tetragonal copper gallium aluminum selenide (Cu$_2$GaAlSe$_4$) [I$\bar{4}$] was studied in r2SCAN, where its total magnetic moment per formula unit equals 0.00 μB.
Ta2Sb3S4 [P-1] was studied in r2SCAN+D4, where its total magnetic moment equals 0.00 μB per formula unit.
Within r2SCAN+rVV10, cubic lithium platinum telluride (LiPtTe) [F$\bar{4}$3m] is found to have a total magnetic moment of 0.00 μB per formula unit.
tetragonal cesium cobalt sulfide (CsCo$_2$S$_2$) [I4/mmm] was studied in r2SCAN (remark: other calculations of this phase find no net moment), where its total magnetic moment per formula unit equals 4.99 μB.
Within vdW-DF3-opt2, rhombohedral thallium actinium iodide (TlAc$_2$I$_2$) [R$\bar{3}$m] is found to have a M$_{tot}$ per f.u. of 0.00 Bohr magnetons.
Within r2SCAN+rVV10, orthorhombic RbF·H$_2$O [Imm2] is found to have a net magnetic moment of 0.00 μB per formula unit.
Within rVV10, monoclinic Mn-Co-Pd-Au compound MnCoPdAu$_6$ [Cm] (remark: another spin order may be lower) is found to have a net magnetic moment of 6.07 μB/formula unit.
CrRh2Sn [I4/mmm] was studied in PBEsol+SOC, where its total spin moment per formula unit equals 0.00 μB.
cubic iridium silicide (IrSi$_2$) [Fm$\bar{3}$m] was studied in PBEsol, where its total spin moment per formula unit equals 0.00 μB.
Within LDA, tetragonal Br1 Cl1 Ti1 [P4/nmm] (remark: another spin order may be lower) is found to have a total magnetic moment of 2.00 μB/formula unit.
CsP3O8 [P1] was studied in r2SCAN, where its net magnetic moment equals 0.00 μB per formula unit.
Within r2SCAN, tetragonal hafnium zirconium platinum germanide (HfZrPt$_2$Ge$_2$) [P$\bar{4}$m2] is found to have a magnetic moment of 0.00 μB/formula unit.
trigonal Se7 Te1 V1 W3 [P3m1] was studied in r2SCAN+SOC (remark: another spin order may be lower), where its total magnetic moment equals 1.0 μB per formula unit.
tetragonal Hg1 K2 O4 Si1 [I$\bar{4}$] was studied in r2SCAN, where its magnetic moment equals 0.00 μB per formula unit.
orthorhombic cesium lithium rhodium oxide (Cs$_2$Li$_2$RhO$_4$) [Immm] was studied in r2SCAN, where its net moment equals 0.00 μB/formula unit.
RaAl2O4 [I-4] was studied in r2SCAN, where its net magnetic moment equals 0.00 μB per formula unit.